Calculations on Tm2S3 in R-3c with r2SCAN yield a unit cell volume (hexagonal axes) of 724.5 Å³ and a number of formula units Z of 6.